{"compound": "La₄InSnO (lanthanum indium tin oxide)", "space_group": "Cmcm, No. 63", "method": "r²SCAN", "magnetization [T]": 0.028, "spin polarization ratio at the Fermi level [%]": 46}